When InAlCrF$_6$ in C2 is calculated with HSE, the theoretical bandgap energy is 3.84 eV.